Computed values

According to r2SCAN+rVV10, Bi1 Fr1 Se2 (R$\bar{3}$m, rhombohedral) has a principal component of the electric field gradient at the francium site of -34.3 ×10²¹ V/m², a francium electric field gradient (EFG) asymmetry parameter of 0.00, a principal component of the electric field gradient at the bismuth site of 1.58 ×10²¹ V/m², a bismuth electric field gradient (EFG) asymmetry parameter of 0.00, a magnitude of the Bi quadrupole coupling constant of 16.2 MHz and a highest nuclear quadrupole resonance frequency of bismuth of 2.69 MHz.
According to r2SCAN meta-GGA, C40 TaSi$_2$ (at 300 K) (remark: metallic, and in good metals electrons carry most of the heat; the lattice part leaves out scattering by electrons, so may be too high) has a κ$_{el}$ at 300 K from the Wiedemann–Franz relation of 25 W/m-K, a lattice thermal conductivity along the a axis of 18 W/m-K, a lattice thermal conductivity κ$_l$ in the b direction of 18 W/m-K and a c-axis lattice thermal conductivity of 24 W/m-K. In the lab, it shows a thermal conductivity of 22 W/(m K) (298 K) and a thermal conductivity of 0.38 W/(cm K) (hexagonal).
At the HSE06 with spin–orbit coupling level, the interface of In$_x$Al$_{1-x}$N (x = 0.375) with Al$_x$Ga$_{1-x}$N (x = 0.875), (0001) orientation, at the in-plane lattice constant of GaN shows a conduction-band edge of Al$_{0.875}$Ga$_{0.125}$N above that of In$_{0.375}$Al$_{0.625}$N of 1.515 eV, a computed band gap E$_g$ of In$_{0.375}$Al$_{0.625}$N of 2.795 eV and a computed band gap E$_g$ of Al$_{0.875}$Ga$_{0.125}$N of 4.799 eV.
At the r2SCAN meta-GGA level, the Mössbauer signal from 57Fe nuclei in Fe1 Sb1 Te1 (P2$_1$/c, monoclinic) shows an isomer shift at Fe nuclei relative to bcc Fe of 0.43 mm/s, a Fe quadrupole splitting of 0.70 mm/s, a principal component of the electric field gradient at the iron site of 3.98 ×10²¹ V/m² and an iron electric field gradient (EFG) asymmetry parameter of 0.56.